Formula	Space group	Case	Theory	Result
Na3Ca2PaO6	C2/m	-	DFT-r2SCAN	CBM effective mass 24.00 m₀
CaLaNi2Pt6B2	Cmmm	-	DFT-r2SCAN	shear modulus G 75.1 GPa; E-modulus 197 GPa; lateral contraction ratio ν 0.31; calculated density 13.3 g/cc; modulus of hydrostatic compression 171 GPa; universal anisotropy 0.17
SnSi4CGe4	I-4m2	shear strain of +4.5% between the [110] and [001] directions	MACE-MPA-0 (machine-learned potential)	strain energy E_s 3.455 meV per atom; shearing stress 1.243 GPa
C13H8F2O	C2/c	-	r2SCAN+rVV10	mean C Bader volume 10.2 Å3; mean H Bader volume 5.7 Å3; mean O Bader volume 17.3 Å3; mean F Bader volume 17.0 Å3
TaSnSb	Fddd	-	DFT-r2SCAN	Im ε_inter at ħω = 0.5 eV 31; Im ε_inter at ħω = 0.75 eV 27; Im ε_inter at ħω = 1 eV 26; Im ε_inter at ħω = 1.25 eV 24; Im ε_inter at ħω = 1.5 eV 29; Im ε_inter at ħω = 2 eV 25
Rb2HgZn2Cl6	P-1	-	r2SCAN+rVV10	mean Rb Bader volume 28.3 Å3; mean Hg Bader volume 41.5 Å3; mean Zn Bader volume 11.8 Å3; mean Cl Bader volume 33.1 Å3
Y4TaN5	I4	-	DFT-r2SCAN	Im ε_inter at ħω = 3 eV 1.6; Im ε_inter at ħω = 5 eV 5.4
VW3	Fm-3m	-	DFT-PBEsol	net spin moment 0.00 Bohr magnetons per atom